crystal & symmetry & case & theory & result \\
\hline
trigonal In2 S1 Se1 & P$\bar{3}$m1, no. 164 & atomically thin sheet, 1L nanosheet & PBE+D3(BJ) & energy of cleavage 0.30 J/m^2 \\
CdAlSbTe & P3m1 & - & DD-r2SCANH with spin-orbit coupling & calculated E$_{gap}$ 1.72 eV \\
trigonal Ge3 Si3 Sn2 & P3m1, no. 156 & - & PET-OMAD-S (machine-learned potential) & lowest zone-centre optic mode frequency (negative when imaginary) 28.91 cm⁻¹ \\
tetragonal Ac1 Bi1 O2 Te1 & I4mm, no. 107 & - & HSE & calculated minimum vertical gap between the valence and conduction bands 1.62 eV \\